Simulation summary

In the lab, URu2Si2 (I4/mmm) shows an ordered moment of 0.03 μB (for U, low temperature ordered moment). With PBE0, we obtain for URu2Si2 (I4/mmm) a m_spin(U) of 2.36 μ_B.